DFT results

DFT-PBEsol predicts that LaGaTeS (Pm) has a bulk modulus of 55 GPa.